First-principles data

According to r²SCAN, Cu1 Pt1 W1 (P4/nmm) has an E_hull of 34 meV/atom, an E_coh per atom of 6.00 eV/atom, a density of states at the Fermi level of 0.41 per eV per atom, a bare linear specific-heat coefficient γb of 2.91 mJ/(mol K²), a calculated density of 17.26 g cm⁻³ and a SOC-corrected formation energy of -0.140 eV/atom.

At the PBEsol+DMFT level, Ni2SnS4 (Fd-3m) shows an electronic specific-heat coefficient γ of 29.267 mJ/(mol K²).

At the PBEsol+DMFT level, AgNi7 (P4/mmm) shows an electronic specific-heat coefficient γ of 175.68 mJ/(mol K²).

At the PBEsol level, N2 O1 Ti2 (I4/mmm) shows a lowest Γ-point phonon frequency excluding acoustic modes (imaginary reported as negative) of 200.0 1/cm, a Cp (300 K) of 88.85 J/(mol K) and a S_298.15 of 80.50 J/(mol K).

At the a learned potential, harmonic, at constant volume, without any electrons' part, on a structure that the potential relaxed and DFT didn't level, Be1 S3 Zn2 (Cmc21) (element: Be) shows a harmonic phonon heat capacity at 298 K calculated with a machine-learned potential of 125.4 J/(mol K).

According to r²SCAN, Fe4Co3 (I4/mmm) has an E_hull of 7 meV/atom, an E_coh per atom of 4.89 eV/atom, a density of states at the Fermi level of 0.36 per eV per atom, a bare linear specific-heat coefficient γb of 6.02 mJ/(mol K²) and a calculated density of 8.27 g cm⁻³.

At the r²SCAN level, Hf1 Rh6 V1 (P4/mmm) shows an E_hull of 12 meV/atom, an E_coh per atom of 6.05 eV/atom, a density of states at the Fermi level of 0.60 per eV per atom, a bare linear specific-heat coefficient γb of 11.20 mJ/(mol K²), a calculated density of 12.35 g cm⁻³ and a SOC-corrected formation energy of -0.589 eV/atom.

According to r²SCAN, Mg3 Pd1 Pt12 (P4/mmm) has an E_hull of 0.0 meV/atom, an E_coh per atom of 5.33 eV/atom, a density of states at the Fermi level of 0.82 per eV per atom, a bare linear specific-heat coefficient γb of 30.7 mJ/(mol K²), a calculated density of 17.27 g cm⁻³ and a SOC-corrected formation energy of -0.467 eV/atom.

At the PBEsol+DMFT level, Fe2 Ge2 Mg2 N1 (C2/m) shows an electronic specific-heat coefficient γ of 10.339 mJ/(mol K²).

At the PBEsol+DMFT level, Pd5 V1 (Cmmm) (biaxially strained by -2.4% in the (100) plane) shows an electronic specific-heat coefficient γ of 28.764 mJ/(mol K²).

According to r²SCAN, Au3In2 with Pd on 6 of 12 Au sites has a ΔV/V on formation from the elements of -2.01 %, a formation enthalpy of -0.385 eV/atom and an energy relative to the lowest-energy decomposition products of 0.018 eV/atom.

According to r²SCAN, Al1 Mg1 Zn4 (F-43m) has an E_hull of 84 meV/atom, an E_coh per atom of 1.87 eV/atom, a density of states at the Fermi level of 0.33 per eV per atom, a bare linear specific-heat coefficient γb of 4.68 mJ/(mol K²) and a calculated density of 5.52 g cm⁻³.

According to r²SCAN, Bi1 Pb1 Pd2 (Cmc21) has an E_hull of 16 meV/atom, an E_coh per atom of 3.60 eV/atom, a density of states at the Fermi level of 0.36 per eV per atom, a bare linear specific-heat coefficient γb of 3.44 mJ/(mol K²), a calculated density of 12.34 g cm⁻³ and a SOC-corrected formation energy of -0.226 eV/atom.

According to r²SCAN, MgTiIrCu (F-43m) has an E_hull of 70 meV/atom, an E_coh per atom of 4.82 eV/atom, a density of states at the Fermi level of 0.56 per eV per atom, a bare linear specific-heat coefficient γb of 5.28 mJ/(mol K²), a calculated density of 9.35 g cm⁻³ and a SOC-corrected formation energy of -0.456 eV/atom.

According to r²SCAN, filled skutterudite PrFe4P12 has an E_hull of 16 meV/atom, a density of states at the Fermi level of 0.37 per eV per atom, a bare linear specific-heat coefficient γb of 15.0 mJ/(mol K²) and a calculated density of 5.16 g cm⁻³. When it is measured, the Sommerfeld coefficient is 1200 mJ/(mol K²) (filled skutterudite, Cel/T in 6 T field, approximate).

At the r²SCAN level, B8 La2 O15 (P2/c) shows a vibrational entropy S_vib at T = 50 K of 12 J/(mol K), a vibrational entropy S_vib at T = 100 K of 52 J/(mol K), a vibrational entropy S_vib at T = 200 K of 155 J/(mol K), a vibrational entropy S_vib at T = 298 K of 262 J/(mol K), a vibrational entropy S_vib at T = 600 K of 555 J/(mol K) and a vibrational entropy S_vib at T = 1000 K of 832 J/(mol K).

At the r²SCAN level, Al1 Er1 (Pbcm) shows an E_hull of 0.0 meV/atom, a density of states at the Fermi level of 0.60 per eV per atom, a bare linear specific-heat coefficient γb of 2.84 mJ/(mol K²) and a calculated density of 7.13 g cm⁻³. In the lab, it shows a density of 7.082 g/cm³ (X-ray density).

According to PBEsol+DMFT, Al4 Fe2 Ir1 Rh1 (P4/mmm) (with the lattice vectors of Ti4Fe2IrRh) has an electronic specific-heat coefficient γ of 25.944 mJ/(mol K²).

At the PET-OMAD-S (machine-learned potential) level, P2 Sc1 Y1 (R-3m) shows a S_298.15 of 102.40 J/(mol K).

At the r²SCAN level, Ba2 Cu1 Ni2 (Immm) shows an E_hull of 114 meV/atom, an E_coh per atom of 3.37 eV/atom, a density of states at the Fermi level of 0.42 per eV per atom, a bare linear specific-heat coefficient γb of 5.00 mJ/(mol K²) and a calculated density of 6.42 g cm⁻³.

At the PBEsol+DMFT level, Ga1 Ni1 Pd1 Rh1 (F-43m) (biaxially strained by +1% in the (001) plane) shows an electronic specific-heat coefficient γ of 35.124 mJ/(mol K²).

At the r2SCAN+U level, CaNiP4O12 (C2/c) shows a vibrational entropy S_vib at T = 50 K of 20 J/(mol K), a vibrational entropy S_vib at T = 100 K of 72 J/(mol K), a vibrational entropy S_vib at T = 200 K of 187 J/(mol K), a vibrational entropy S_vib at T = 298 K of 286 J/(mol K), a vibrational entropy S_vib at T = 600 K of 522 J/(mol K) and a vibrational entropy S_vib at T = 1000 K of 727 J/(mol K).

At the r²SCAN level, H8 Pa1 Sr2 (Immm) shows an E_hull of 0.0 meV/atom, an E_coh per atom of 3.14 eV/atom, a density of states at the Fermi level of 0.06 per eV per atom, a bare linear specific-heat coefficient γb of 1.6 mJ/(mol K²), a calculated density of 5.39 g cm⁻³ and a SOC-corrected formation energy of -0.538 eV/atom.

At the r²SCAN level, Al3 Au4 Sr2 Zn1 (P-4m2) shows an E_hull of 12 meV/atom, an E_coh per atom of 3.61 eV/atom, a density of states at the Fermi level of 0.48 per eV per atom, a bare linear specific-heat coefficient γb of 11.2 mJ/(mol K²), a calculated density of 8.65 g cm⁻³ and a SOC-corrected formation energy of -0.678 eV/atom.

According to r²SCAN, Cu1 In1 Pd1 Rh1 (F-43m) has an E_hull of 7 meV/atom, an E_coh per atom of 4.31 eV/atom, a density of states at the Fermi level of 0.19 per eV per atom, a bare linear specific-heat coefficient γb of 1.80 mJ/(mol K²) and a calculated density of 10.81 g cm⁻³.

At the PBEsol+DMFT level, Si1 Ti1 Zr1 (Ima2) shows an electronic specific-heat coefficient γ of 4.584 mJ/(mol K²).

At the r²SCAN level, B1 Cl5 Sc2 Y2 (C2/m) shows an E_hull of 21 meV/atom, an E_coh per atom of 4.82 eV/atom, a density of states at the Fermi level of 0.37 per eV per atom, a bare linear specific-heat coefficient γb of 8.7 mJ/(mol K²) and a calculated density of 3.27 g cm⁻³.

At the r²SCAN level, U3Si2 (triuranium disilicide) (P4/mbm) shows an E_hull of 96 meV/atom, an E_coh per atom of 5.42 eV/atom, a density of states at the Fermi level of 1.19 per eV per atom, a bare linear specific-heat coefficient γb of 14.00 mJ/(mol K²), a calculated density of 11.69 g cm⁻³ and a SOC-corrected formation energy of -0.306 eV/atom. Experiment gives U3Si2 (P4/mbm) a density of 12.2 g/cm³ (ε, tetragonal) and a formation enthalpy of -40.7 kcal/mol (298 K).

At the r²SCAN level, MnFeCoAl (F-43m) shows an E_hull of 135 meV/atom, an E_coh per atom of 4.22 eV/atom, a density of states at the Fermi level of 0.59 per eV per atom, a bare linear specific-heat coefficient γb of 5.60 mJ/(mol K²) and a calculated density of 6.84 g cm⁻³.

At the PBEsol+DMFT level, Co3 Nb1 Ti2 (Amm2) (at 10 GPa) shows an electronic specific-heat coefficient γ of 36.960 mJ/(mol K²).

According to r²SCAN, Sc2IrAuGa4 (Amm2) has an E_hull of 20 meV/atom, an E_coh per atom of 4.48 eV/atom, a density of states at the Fermi level of 0.36 per eV per atom, a bare linear specific-heat coefficient γb of 6.72 mJ/(mol K²), a calculated density of 9.21 g cm⁻³ and a SOC-corrected formation energy of -0.741 eV/atom.

According to r²SCAN, Al5 Fe1 Ru6 (Immm) has an E_hull of 6 meV/atom, an E_coh per atom of 5.64 eV/atom, a density of states at the Fermi level of 0.60 per eV per atom, a bare linear specific-heat coefficient γb of 16.9 mJ/(mol K²) and a calculated density of 8.37 g cm⁻³.